[HSE06] SrLaCuGaO5 (Cc, #9): computed electronic band gap = 3.0 eV
[GW (G0W0@HSE06)] Cd2Sn2SbAs3 (C2): computed electronic band gap = 0.2 eV
[HSE06] Au2TlP (I-42d): computed electronic band gap = 0.6 eV
[HSE06] CdFeCl14 (P1, #1): computed electronic band gap = 0.7 eV
[HSE06] Ca6HfS8 (Fm-3m, #225): computed electronic band gap = 3.3 eV
[r2SCAN] ZrIrCu (Cmcm, #63), (100) surface, film thickness 6.3 Å: computed electronic band gap = 0.0 eV
[PBEsol] CaIrPb2 (Cmcm, #63), +1% biaxial strain parallel to (001): computed electronic band gap = 0.0 eV
[HSE06] VNbSiGe (Pmm2, #25): computed electronic band gap = 0.0 eV
[r2SCAN+rVV10] NaPb2GaI6 (R3, #146): computed electronic band gap = 2.1 eV
[HSE06] ordered AgTlS1.5Te0.25Se0.25 (P1, #1): computed electronic band gap = 0.3 eV
[r2SCAN+rVV10] CsLaSeS (R3m, #160): computed electronic band gap = 2.5 eV
[LDA] UAg2Si2 (I4/mmm): computed electronic band gap = 0.0 eV
[PBEsol+DMFT] W2V2CN3 (Pm, #6): computed electronic band gap = 0.0 eV
[HSE06] Ga3AlN3Sb (Cm, #8), +1.2% biaxial strain parallel to (001) (remark: doubtful): computed electronic band gap = 0.3 eV
[HSE06] C4H2N5O6Rb (Pc): computed electronic band gap = 4.0 eV
[PBEsol] Pb3Cd2S5 (R-3m, #166): computed electronic band gap = 0.8 eV
[r2SCAN] Ga2Al3 (R-3m): computed electronic band gap = 0.0 eV
[HISS+SOC] ScAuS2 (P3m1, #156): computed electronic band gap = 2.6 eV
[HSE06] LiSrPuCl6 (P-31c, #163): computed electronic band gap = 3.7 eV
[HSE06] CsKVF2Br4 (I-4m2, #119), fixed CsRbVF2Br4 cell: computed electronic band gap = 2.6 eV
[r2SCAN] Cu7Au3Ga4 (C2/m, #12): computed electronic band gap = 0.0 eV
[HSE06] K2VTe3O12 (R-3m, #166): computed electronic band gap = 2.6 eV
[HISS] FePt2Ni8 (C2/m, #12): computed electronic band gap = 0.0 eV
[HSE12] InB3As2Sb2 (C2, #5): computed electronic band gap = 0.9 eV